Simulation summary

Within TM, TiSn2O6 (P-31m) is found to have a unit cell volume (9 atoms) of 102.9 Å³ and a volume per atom of 11.43 Å³.

Cu2CdSnSeTe3 (Ama2) was studied in r2SCAN meta-GGA, where its unit-cell volume equals 922.6 Å³, its number of formula units Z equals 4 and its volume per atom equals 28.83 Å³.

RbNa2AsS4 (I-42m) was studied in r2SCAN+rVV10, where its cell volume V (Z = 2) equals 420.5 Å³.

wurtzite HgTe was studied in DFT-LDA, where its cell volume (Z = 2) equals 132.9 Å³.